Computed values

| formula | space group | method | result |
|---|---|---|---|
| Ti₂NbMo₃ | Imma, no. 74 | DFT-r2SCAN | energy above hull 73 meV/atom; cohesive energy 5.50 eV/atom; states at Fermi level 1.47 per eV per atom; unenhanced Sommerfeld coefficient 20.82 mJ/(mol K²); density 8.22 g/cm³ |
| Ca₃IrCu | Pmmn, no. 59 | DFT-r2SCAN | energy above hull 48 meV/atom; cohesive energy 3.69 eV/atom; states at Fermi level 0.32 per eV per atom; unenhanced Sommerfeld coefficient 3.80 mJ/(mol K²); density 5.00 g/cm³; formation energy with spin-orbit coupling -0.224 eV/atom |
| La₄Zn₃Ge | P4/mmm, no. 123 | DFT-r2SCAN | energy above hull 90 meV/atom; cohesive energy 3.44 eV/atom; states at Fermi level 0.96 per eV per atom; unenhanced Sommerfeld coefficient 18.16 mJ/(mol K²); density 6.42 g/cm³ |
| Sr2Pd3Ag | P63/mmc | DFT-r2SCAN | energy above hull 20 meV/atom; cohesive energy 3.67 eV/atom; states at Fermi level 0.36 per eV per atom; unenhanced Sommerfeld coefficient 5.16 mJ/(mol K²); density 7.91 g/cm³ |